Computed values

| compound | symmetry | case | method | remark | result |
|---|---|---|---|---|---|
| AlGa2Te3 | C2/m | electron transport | HSE06 + SOC | - | Seebeck coefficient at 300 K (doping 1e+18 per cm³) -501 μV/K; Seebeck coefficient at 300 K (doping 1e+19 per cm³) -311 μV/K; Seebeck coefficient at 300 K (doping 1e+20 per cm³) -154 μV/K; Seebeck coefficient at 300 K (doping 1e+21 per cm³) -57 μV/K |
| InSeS | P2_1/c | - | PET-MAD-S 1.6 (machine-learned potential) | without LO-TO splitting | highest zone-center phonon 342 cm-1 |
| kesterite ZnAg2GeS4 | I-4 | neutral germanium monovacancy, Ge-rich limit | DFT (r2SCAN) | - | change of net moment 0.0 μB |
| Cr3YBa2O7 | Pmmm | 600 K | r2SCAN+U | - | frequency below which heat is carried in 100 nm grains (50%) 101 cm-1; frequency below which heat is carried in 100 nm grains (90%) 415 cm-1 |
| GaRhRuSc | F-43m | - | PET-OMat-S (machine-learned potential) | - | formation energy -0.7 eV/atom |
| C18H17BrOTi | P-1 | - | r2SCAN+rVV10 shifted to the HSE06 gap | - | onset of direct absorption at 1 per μm 3.44 eV; calculated onset above band gap 0.03 eV; onset of direct absorption at 10 per μm 4.52 eV; direct absorption at 589 nm 0.00 per μm; efficiency of an ideal solar cell 0.5 μm thick by direct absorption 1.2 % |
| Ni3MgO4 | Pm-3m | (100) surface, against: GaAs | band alignment (HSE06, as a correction to r2SCAN+U) | from the mean of two faces 0.4 eV apart | barrier for electrons from GaAs by HSE06 2.85 eV; barrier for holes from GaAs by HSE06 0.47 eV; limiting barrier from GaAs by HSE06 at the most stable face 0.47 eV |
| Bi3YO6 | R-3 | - | DFT (r2SCAN) | without LO-TO splitting | highest zone-center phonon 623 cm-1 |
| Zn2MgCuS4 | I-42m | - | DFT (r2SCAN) | - | site moments (Cu) 0.32 μB; site moments (S) 0.08 μB |
| HfTi3MoS10 | P3m1 | on the lattice of HfTi3MoSe10 | hybrid DFT (HSE06) | - | calculated band gap 0.0 eV |
| PtPdBaGe2 | I-4m2 | - | DFT (r2SCAN) | - | absorption of a small sphere in water (400 to 700 nm) 28 μm²/μm³; absorption of a small sphere in water (700 to 1350 nm) 7.5 μm²/μm³ |
| Ge2IBr3 | C2/m | - | r2SCAN+rVV10 | - | energy above hull 17 meV/atom; cohesive energy 2.82 eV/atom; density 4.50 g/cm³; formation energy with spin-orbit coupling -0.476 eV/atom |